Calculated properties

ZrO2(101) (P42/nmc)/Pd(111) (Fm-3m) junction by r²SCAN+rVV10 (remark: it rests on a soft mode; this method missed its lab check) → static relative permittivity of the film normal to the interface 47.6
ZrO2(110) (Fm-3m)/Ni(110) (Fm-3m) junction by r²SCAN+rVV10 (remark: it rests on a soft mode; this method missed its lab check) → static relative permittivity of the film normal to the interface 36.7
LaAlO3(110) (Pm-3m) (distorted by relaxation)/W(110) (Im-3m) junction by r²SCAN+rVV10 (remark: this method missed its lab check) → static relative permittivity of the film normal to the interface 27.5
P4/nmm LaOF(001) on Fm-3m Cu(100) by r²SCAN+rVV10 (remark: this method missed its lab check) → static relative permittivity of the film normal to the interface 10.7